{"compound": "ordered CuIn1.5Ga0.5", "space_group": "P-4m2, no. 115", "method": "HISS", "density of states N(E) averaged over approximately E_F ± 0.4 eV [states/eV per atom]": 0.256}
{"compound": "Pt5AlSn", "space_group": "P4/mmm, no. 123", "method": "WC", "density of states N(E) averaged over approximately E_F ± 0.4 eV [states/eV per atom]": 0.522}
{"compound": "Mg2PdAu4Zn", "space_group": "P4/mmm, no. 123", "system": "neutral palladium antisite on the gold site (Pd_Au), 32-atom cell", "method": "mBEEF", "density of states N(E) averaged over approximately E_F ± 0.4 eV [states/eV per atom]": 0.304}
{"compound": "IrNi3Pt6Al2", "space_group": "P3m1, no. 156", "method": "r²SCAN", "density of states N(E) averaged over approximately E_F ± 0.4 eV [states/eV per atom]": 1.091}
{"compound": "Hf2NbS3Te3", "space_group": "P3m1, no. 156", "system": "tantalum on the niobium site (Ta_Nb), 1 in 4", "method": "rVV10", "density of states N(E) averaged over approximately E_F ± 0.4 eV [states/eV per atom]": 0.455}
{"compound": "Bi5GeS5", "space_group": "C2/m, no. 12", "method": "TM", "density of states N(E) averaged over approximately E_F ± 0.4 eV [states/eV per atom]": 0.368}
{"compound": "rhombohedral vanadium sesquioxide", "system": "lead on the vanadium site (Pb_V), 1 in 16", "method": "MS1", "density of states N(E) averaged over approximately E_F ± 0.4 eV [states/eV per atom]": 0.255, "near-E_F spin polarization [%]": 99.85, "total spin magnetic moment of the cell [μB]": 29, "maximum spin magnetic moment on a single atom [μB]": 1.964}
{"compound": "Sc3HfTiN4", "space_group": "C2/m, no. 12", "method": "r2SCAN+SOC", "density of states N(E) averaged over approximately E_F ± 0.4 eV [states/eV per atom]": 0.355}
{"compound": "Ta8CuAuGa2", "space_group": "P422, no. 89", "system": "1 + 1 superlattice", "method": "GGA-PBEsol", "density of states N(E) averaged over approximately E_F ± 0.4 eV [states/eV per atom]": 0.667}
{"compound": "MgAg6Bi", "space_group": "P-6m2, no. 187", "system": "lithium on the magnesium site (Li_Mg), 1 in 6", "method": "GGA-PBEsol", "density of states N(E) averaged over approximately E_F ± 0.4 eV [states/eV per atom]": 0.312}
{"compound": "A15 Ta3Ge", "method": "SCAN+rVV10", "density of states N(E) averaged over approximately E_F ± 0.4 eV [states/eV per atom]": 0.892}
{"compound": "2H-niobium disulfide", "space_group": "P63/mmc, no. 194", "system": "rhenium on the niobium site (Re_Nb), 25% Re", "method": "rev-vdW-DF2", "density of states N(E) averaged over approximately E_F ± 0.4 eV [states/eV per atom]": 0.644}